Calculations on Ga2SbP in I-42d with r2SCAN (remark: signs depend on the cell's orientation) yield a Pockels coefficient (r41) of 2.21 pm/V and a Pockels coefficient (r63) of 2.13 pm/V. Calculations on Zr3O3N2 in Cmc21 with r2SCAN (remark: signs depend on the cell's orientation) yield a Pockels coefficient (r13) of 4.49 pm/V, a Pockels coefficient (r51) of 2.67 pm/V, a Pockels coefficient (r33) of -0.74 pm/V, a Pockels coefficient (r42) of 0.63 pm/V and a Pockels coefficient (r23) of -0.34 pm/V. Calculations on MgAl2TeSe3 in P1 with r2SCAN and r2SCAN+rVV10 (remark: signs depend on the cell's orientation) yield a Pockels coefficient (r41) of -1.91 pm/V, a Pockels coefficient (r52) of -1.86 pm/V, a Pockels coefficient (r63) of -1.67 pm/V, a Pockels coefficient (r11) of -0.78 pm/V, a Pockels coefficient (r53) of -0.69 pm/V and a Pockels coefficient (r23) of -0.61 pm/V. With r2SCAN, we obtain for monoclinic La1 O24 Y15 in No. 5 (remark: signs depend on the cell's orientation) a Pockels coefficient (r41) of 0.03 pm/V and a Pockels coefficient (r52) of -0.01 pm/V. With r2SCAN, we obtain for rhombohedral Al1 Ga1 Se6 Zn3 in No. 146 (remark: signs depend on the cell's orientation) a Pockels coefficient (r33) of -3.51 pm/V, a Pockels coefficient (r51) of 1.20 pm/V, a Pockels coefficient (r13) of 1.10 pm/V, a Pockels coefficient (r22) of -0.33 pm/V, a Pockels coefficient (r41) of 0.12 pm/V and a Pockels coefficient (r11) of 0.05 pm/V. Calculations on Ca3ZnO4 in Pmn21 with r2SCAN (remark: signs depend on the cell's orientation) yield a Pockels coefficient (r33) of -3.26 pm/V, a Pockels coefficient (r13) of -0.31 pm/V, a Pockels coefficient (r23) of -0.27 pm/V, a Pockels coefficient (r42) of -0.07 pm/V and a Pockels coefficient (r51) of -0.05 pm/V. With r2SCAN, we obtain for rhombohedral Mg1 O6 W1 Zn2 in No. 146 (remark: signs depend on the cell's orientation) a Pockels coefficient (r33) of -13.9 pm/V, a Pockels coefficient (r51) of -2.99 pm/V, a Pockels coefficient (r13) of -2.51 pm/V, a Pockels coefficient (r41) of -0.79 pm/V, a Pockels coefficient (r22) of 0.61 pm/V and a Pockels coefficient (r11) of -0.34 pm/V. Calculations on monoclinic Ag2 Al2 Se1 Te3 in No. 5 with r2SCAN and r2SCAN+rVV10 (remark: signs depend on the cell's orientation) yield a Pockels coefficient (r43) of -2.85 pm/V, a Pockels coefficient (r32) of -2.84 pm/V, a Pockels coefficient (r63) of -2.28 pm/V, a Pockels coefficient (r12) of 2.19 pm/V, a Pockels coefficient (r52) of -2.11 pm/V and a Pockels coefficient (r61) of 2.00 pm/V. With r2SCAN, we obtain for tetragonal Ba1 F8 Mg2 Sr1 in No. 82 (remark: signs depend on the cell's orientation) a Pockels coefficient (r51) of 0.37 pm/V, a Pockels coefficient (r13) of 0.21 pm/V, a Pockels coefficient (r41) of 0.05 pm/V and a Pockels coefficient (r63) of 0.04 pm/V. With r2SCAN and r2SCAN+rVV10, we obtain for monoclinic S3 Se1 Sn2 in No. 8 (remark: signs depend on the cell's orientation) a Pockels coefficient (r62) of 0.10 pm/V, a Pockels coefficient (r21) of -0.09 pm/V, a Pockels coefficient (r51) of -0.07 pm/V and a Pockels coefficient (r33) of -0.05 pm/V. With r2SCAN, we obtain for triclinic Lu4 O12 Zr3 in No. 1 (remark: signs depend on the cell's orientation) a Pockels coefficient (r53) of -0.11 pm/V, a Pockels coefficient (r31) of -0.11 pm/V, a Pockels coefficient (r23) of -0.10 pm/V, a Pockels coefficient (r41) of 0.08 pm/V, a Pockels coefficient (r63) of 0.06 pm/V and a Pockels coefficient (r42) of 0.01 pm/V. With r2SCAN and r2SCAN+rVV10, we obtain for cubic Hg1 Mg3 Se4 in No. 215 (remark: signs depend on the cell's orientation) a Pockels coefficient (r41) of -4.48 pm/V.